CaLa2Zn2 (Cmcm)
functional: r²SCAN
total spin moment per formula unit: 0.00 μB